{"formula": "Cu2C2N2SeS", "sg": "Pm", "xc": "PET-OMat-S (machine-learned potential)", "volume of the conventional unit cell [Å³]": 150.3, "number of formula units Z": 1, "volume per atom [Å³]": 18.79}
{"formula": "Pb2CdSnSe4", "sg": "R3m", "xc": "DFT (PBEsol)", "unit-cell volume (hexagonal axes) [Å³]": 631.0, "number of formula units Z": 3}
{"formula": "ordered NaLiPS3", "sg": "No. 12", "xc": "r2SCAN meta-GGA", "volume of the conventional unit cell (24 atoms) [Å³]": 508.6}
{"formula": "LaHfO3F", "sg": "No. 7", "xc": "r2SCAN meta-GGA", "volume of the conventional unit cell [Å³]": 172.3, "number of atoms in the cell": 12}
{"formula": "Y3MgRh2", "sg": "No. 72", "xc": "r2SCAN meta-GGA", "unit cell volume (Z = 4) [Å³]": 601.7}
{"formula": "PbGe9Si2", "sg": "No. 156", "xc": "GFN1-xTB (tight binding)", "volume of the unit cell (Z = 1) [Å³]": 301.1}
{"formula": "Ca2TiSe4", "sg": "No. 71", "xc": "r2SCAN meta-GGA", "cell volume V (Z = 2) [Å³]": 333.3}
{"formula": "Ni3GeS4", "sg": "No. 7", "xc": "PET-OMat-S (machine-learned potential)", "unit cell volume [Å³]": 271.0, "number of formula units Z": 2, "volume per atom [Å³]": 16.94}